compound & symmetry & method & result \\
\hline
monoclinic BaZnAs$_{2}$O$_{7}$ & P2$_{1}$/c, monoclinic & HSE06 & calculated least direct gap 5.13 eV; calculated band gap with spin-orbit coupling 5.13 eV \\
monoclinic Na$_{3}$Y$_{2}$PuTe$_{6}$ & C2/m, monoclinic & r²SCAN+rVV10 & calculated least direct gap 0.94 eV; calculated band gap with spin-orbit coupling 0.75 eV \\
trigonal RbAsP$_{2}$O$_{8}$ & P-3, trigonal & HSE06 & calculated least direct gap 5.62 eV; calculated band gap with spin-orbit coupling 5.47 eV \\
orthorhombic CsRbMgPb & Ama2, orthorhombic & HSE06 & calculated least direct gap 0.36 eV; calculated band gap with spin-orbit coupling 0.11 eV; calculated least direct gap with spin-orbit coupling 0.35 eV \\